At the r²SCAN level, Al<sub>2</sub>LiNa<sub>5</sub>F<sub>12</sub> [R3, No. 146] shows a unit cell volume (hexagonal axes) of 673.2 Å³, a number of formula units Z of 3 and a volume per atom of 11.22 Å³.